DFT results

| crystal | space group | system | method | (ρλ)_ab [10⁻¹⁶ Ω m²] | product of resistivity and electron mean free path along the c direction [10⁻¹⁶ Ω m²] | energy relative to the unstrained structure [meV atom⁻¹] | avg. in-plane stress (+ = tension) [GPa] |
|---|---|---|---|---|---|---|---|
| W | Im3̄m | (111) biaxial strain, ε = -2% | DFT (r2SCAN) | 8.599 | 8.334 | 21.68 | -11.36 |